First-principles data

Formula & Space group & Functional & Remark & Result \\
\hline
Co2Zr2TaN5 & Cm & r2SCAN+rVV10 & - & magnetic moment 0.00 μB/formula unit \\
KFeAsF6 & C2 & r2SCAN+U & - & net moment per formula unit 4.00 μB \\
CoTa3S6 & P6322 & r²SCAN & the magnetic order is undecided & magnetic moment 0.00 μB/formula unit \\
LiZr2MoIn2 & P4/mmm & r²SCAN & - & total magnetic moment 0.00 μB per formula unit \\
TiMoS2Te2 & P-6m2 & r2SCAN+rVV10 & - & magnetic moment 0.12 μB/formula unit \\
PoSe2 & P-3m1 & r2SCAN+rVV10 & - & magnetic moment 0.00 μB per formula unit \\
CaMg2As2 & P-3m1 & r2SCAN+rVV10 & - & net magnetic moment 0.00 μB per formula unit \\
B2 HfCo & - & HSEsol & - & magnetic moment 1.0 μB per formula unit \\
Tl3UF7 & Cm & r2SCAN+U & - & net magnetic moment per formula unit 2.00 μB \\
Li3Ti4NiPt3In3Sn & Cm & r2SCAN+rVV10 & - & total spin moment 0.00 μB/formula unit \\
DyAgO2 & R-3m & r²SCAN & 4f moments left out & magnetic moment 0.00 μB/formula unit \\
Rh2CoGe & I4/mmm & GGA-PBEsol & - & total spin moment 2.11 μB per formula unit \\